{"formula": "MgSc2SiO6", "sg": "R3", "xc": "PBEsol", "unit cell volume (hexagonal axes) [Å³]": 298.2, "number of formula units Z": 3}
{"formula": "NaGeBr3", "sg": "R-3, No. 148", "xc": "vdW-DF-cx", "unit cell volume (hexagonal axes, 30 atoms) [Å³]": 900.0}